Calculated properties

formula	symmetry	method	result
Mo$_{3}$V$_{3}$Si$_{2}$	R32	PBEsol	unit cell volume (hexagonal axes, 24 atoms) 321.7 Å³
Cu$_{2}$CaO$_{3}$	Pmmn	PBEsol	unit cell volume 145.3 Å³; number of formula units Z 2; volume per atom 12.11 Å³
AgLiSe	Cmme	SCAN	unit cell volume 257.1 Å³; number of formula units Z 4
ReLiNF$_{5}$	P$\bar{1}$	r2SCAN	unit cell volume (16 atoms) 223.8 Å³
YPt2	Fd-3m	WC	unit cell volume 441.0 Å³; number of formula units Z 8
BeNa$_{2}$GeP$_{2}$	P3m1	PBEsol	unit cell volume 116.6 Å³; number of atoms in the cell 6; volume per atom 19.43 Å³
ZnLaMg$_{2}$Sb$_{3}$	P6$_{3}$/mmc	r2SCAN	unit cell volume 423.7 Å³; number of formula units Z 2; volume per atom 30.26 Å³
InPdPtY	F$\bar{4}$3m	PET-OMat-S (machine-learned potential)	unit cell volume (Z = 4) 314.2 Å³; volume per atom 19.64 Å³